{"formula": "Pb2Sb2Te4S", "sg": "P-3m1, No. 164", "case": "temperature: 600, bands: hse06, doping: 19", "xc": "Boltzmann transport at a constant relaxation time (r2SCAN's bands fitted to HSE06's, without spin-orbit coupling)", "Seebeck coefficient at 600 K and a hole concentration of 10¹⁹ cm⁻³ in the constant relaxation time approximation [μV K⁻¹]": 272, "transport effective mass at a hole density of 10¹⁹ cm⁻³ and 600 K [m_0]": 0.49, "hole Fermi-surface complexity factor (carrier density 10¹⁹ cm⁻³, T = 600 K)": 0.8, "maximum p-type power factor at 600 K (τ = 10 fs) [μW/(cm K²)]": 8.8, "p-type PF_max (best axis, 600 K, τ = 10 fs) [μW/(cm K²)]": 21.4, "p-type power factor anisotropy at 600 K (best-axis peak over worst-axis value at the same doping)": 1.6}